DFT results

La2Pt4Ge3P (Pm) | r²SCAN | ωp 4.43 eV | r.m.s. Fermi speed 5.35 ×10⁵ m/s | bulk resistivity × electron mean free path 14.1 ×10⁻¹⁶ Ω m² | minimum plasma frequency 3.17 eV | maximum plasma frequency 4.97 eV | resistivity–mean free path product along the best axis 11.6 ×10⁻¹⁶ Ω m²
InPdPt₂ (P2₁/m) | r²SCAN | ωp 5.06 eV | r.m.s. Fermi speed 6.51 ×10⁵ m/s | bulk resistivity × electron mean free path 13.0 ×10⁻¹⁶ Ω m² | minimum plasma frequency 4.59 eV | maximum plasma frequency 5.47 eV | resistivity–mean free path product along the best axis 10.9 ×10⁻¹⁶ Ω m²
Mn₃VZr₂ (P6₃/mmc) | r²SCAN | ωp 2.74 eV | r.m.s. Fermi speed 2.70 ×10⁵ m/s | bulk resistivity × electron mean free path 20.7 ×10⁻¹⁶ Ω m² | minimum plasma frequency 2.57 eV | maximum plasma frequency 3.04 eV | resistivity–mean free path product along the best axis 16.9 ×10⁻¹⁶ Ω m²
InMgSr₂ (P4/mmm) | r²SCAN | ωp 3.38 eV | r.m.s. Fermi speed 5.56 ×10⁵ m/s | bulk resistivity × electron mean free path 26.5 ×10⁻¹⁶ Ω m² | minimum plasma frequency 2.54 eV | maximum plasma frequency 4.63 eV | resistivity–mean free path product along the best axis 16.1 ×10⁻¹⁶ Ω m²
Co₃La₂SrO₉ (P1̄) | r2SCAN+U | ωp 2.78 eV | r.m.s. Fermi speed 6.85 ×10⁵ m/s | bulk resistivity × electron mean free path 47.6 ×10⁻¹⁶ Ω m² | minimum plasma frequency 2.61 eV | maximum plasma frequency 2.87 eV | resistivity–mean free path product along the best axis 44.5 ×10⁻¹⁶ Ω m²
V12CoAl3 (Pmmm) | r²SCAN | ωp 2.32 eV | r.m.s. Fermi speed 1.52 ×10⁵ m/s | bulk resistivity × electron mean free path 14.8 ×10⁻¹⁶ Ω m² | minimum plasma frequency 2.00 eV | maximum plasma frequency 2.49 eV | resistivity–mean free path product along the best axis 13.2 ×10⁻¹⁶ Ω m²
Rh₅RuY₆ (Cmmm) | r²SCAN | ωp 4.40 eV | r.m.s. Fermi speed 6.28 ×10⁵ m/s | bulk resistivity × electron mean free path 17.1 ×10⁻¹⁶ Ω m² | minimum plasma frequency 4.35 eV | maximum plasma frequency 4.43 eV | resistivity–mean free path product along the best axis 16.6 ×10⁻¹⁶ Ω m²
Sn₃PtBa (I4mm) | r²SCAN | ωp 4.11 eV | r.m.s. Fermi speed 7.23 ×10⁵ m/s | bulk resistivity × electron mean free path 22.5 ×10⁻¹⁶ Ω m² | minimum plasma frequency 3.71 eV | maximum plasma frequency 4.29 eV | resistivity–mean free path product along the best axis 21.3 ×10⁻¹⁶ Ω m²
Pd₃Cu₃Se₈ (R3̄m) | r²SCAN | ωp 2.67 eV | r.m.s. Fermi speed 2.96 ×10⁵ m/s | bulk resistivity × electron mean free path 23.6 ×10⁻¹⁶ Ω m² | minimum plasma frequency 2.63 eV | maximum plasma frequency 2.68 eV | resistivity–mean free path product along the best axis 23.6 ×10⁻¹⁶ Ω m²
YSc2Fe (P4/mmm) | r²SCAN | ωp 3.71 eV | r.m.s. Fermi speed 3.13 ×10⁵ m/s | bulk resistivity × electron mean free path 12.2 ×10⁻¹⁶ Ω m² | minimum plasma frequency 2.99 eV | maximum plasma frequency 4.02 eV | resistivity–mean free path product along the best axis 10.1 ×10⁻¹⁶ Ω m²
Ca2Cu3Ge (P63/mmc) | r²SCAN | ωp 3.57 eV | r.m.s. Fermi speed 4.42 ×10⁵ m/s | bulk resistivity × electron mean free path 18.9 ×10⁻¹⁶ Ω m² | minimum plasma frequency 3.47 eV | maximum plasma frequency 3.76 eV | resistivity–mean free path product along the best axis 15.4 ×10⁻¹⁶ Ω m²
In₃Zr₁₀Sb₃ (P6̄2m) | r²SCAN | ωp 2.24 eV | r.m.s. Fermi speed 3.12 ×10⁵ m/s | bulk resistivity × electron mean free path 33.0 ×10⁻¹⁶ Ω m² | minimum plasma frequency 1.86 eV | maximum plasma frequency 2.85 eV | resistivity–mean free path product along the best axis 22.4 ×10⁻¹⁶ Ω m²
Pd₈Nb₂As (Immm) | r²SCAN | ωp 3.03 eV | r.m.s. Fermi speed 3.41 ×10⁵ m/s | bulk resistivity × electron mean free path 19.3 ×10⁻¹⁶ Ω m² | minimum plasma frequency 1.86 eV | maximum plasma frequency 4.01 eV | resistivity–mean free path product along the best axis 11.3 ×10⁻¹⁶ Ω m²
RuTaTi₄ (C2/m) | r²SCAN | ωp 3.51 eV | r.m.s. Fermi speed 2.65 ×10⁵ m/s | bulk resistivity × electron mean free path 11.9 ×10⁻¹⁶ Ω m² | minimum plasma frequency 2.78 eV | maximum plasma frequency 3.89 eV | resistivity–mean free path product along the best axis 9.77 ×10⁻¹⁶ Ω m²
ScFeBC (P4/nmm) | r²SCAN | ωp 3.67 eV | r.m.s. Fermi speed 4.30 ×10⁵ m/s | bulk resistivity × electron mean free path 16.6 ×10⁻¹⁶ Ω m² | minimum plasma frequency 3.51 eV | maximum plasma frequency 3.75 eV | resistivity–mean free path product along the best axis 15.2 ×10⁻¹⁶ Ω m²
K2TaTe3O12 (R-3m) | r²SCAN | ωp 1.88 eV | r.m.s. Fermi speed 3.74 ×10⁵ m/s | bulk resistivity × electron mean free path 54.7 ×10⁻¹⁶ Ω m² | minimum plasma frequency 1.78 eV | maximum plasma frequency 1.93 eV | resistivity–mean free path product along the best axis 48.5 ×10⁻¹⁶ Ω m²